Calculated properties

Crystal	Space group	Theory	Volume of the unit cell [Å³]	Number of formula units Z	Volume per atom [Å³]
Mg6SiGe3	Amm2	SevenNet-l3i5 (machine-learned potential)	398.9	2	19.95